{"formula": "NiO₃Pd", "sg": "R-3, #148", "case": "start: r²SCAN", "xc": "spin-polarised G0W0 from r2SCAN (with r2SCAN+U's spin-orbit coupling added)", "QP gap Eg (G0W0/r2SCAN, with spin-orbit interaction) [eV]": 1.99, "energy separation between spin-up and spin-down conduction band minima from single-shot GW on r2SCAN with SOC [eV]": 0.00, "position of the lowest empty d state relative to the CBM from r²SCAN-based G₀W₀ with spin-orbit coupling [eV]": 0.00}
{"formula": "Mn₅O₈", "sg": "C2/m, #12", "case": "start: r²SCAN", "xc": "spin-polarised G0W0 from r2SCAN (with PBEsol+U's spin-orbit coupling added)", "QP gap Eg (G0W0/r2SCAN, with spin-orbit interaction) [eV]": 2.05, "energy separation between spin-up and spin-down conduction band minima from single-shot GW on r2SCAN with SOC [eV]": 0.00, "position of the lowest empty d state relative to the CBM from r²SCAN-based G₀W₀ with spin-orbit coupling [eV]": 0.00}
{"formula": "B₂O₆V₃", "sg": "Pnnm, #58", "case": "start: r²SCAN", "xc": "spin-polarised G0W0 from r2SCAN (with PBEsol+U's spin-orbit coupling added)", "QP gap Eg (G0W0/r2SCAN, with spin-orbit interaction) [eV]": 3.40, "energy separation between spin-up and spin-down conduction band minima from single-shot GW on r2SCAN with SOC [eV]": 0.00, "position of the lowest empty d state relative to the CBM from r²SCAN-based G₀W₀ with spin-orbit coupling [eV]": 0.26}
{"formula": "MgMn₂O₈Rh₂", "sg": "Imm2, #44", "case": "start: r²SCAN", "xc": "spin-polarised G0W0 from r2SCAN (with PBEsol+U's spin-orbit coupling added)", "QP gap Eg (G0W0/r2SCAN, with spin-orbit interaction) [eV]": 2.01, "energy separation between spin-up and spin-down conduction band minima from single-shot GW on r2SCAN with SOC [eV]": 0.00, "position of the lowest empty d state relative to the CBM from r²SCAN-based G₀W₀ with spin-orbit coupling [eV]": 0.00}